WC predicts that Zr3NiIrPdAl3 (P-6) (remark: doubtful: it includes the strain energy of another functional's geometry) has an excess enthalpy over a mechanical mixture of P-62m Zr3Ir2PdAl3 and P-62m Zr3Ni2PdAl3 of -5.101 meV atom⁻¹.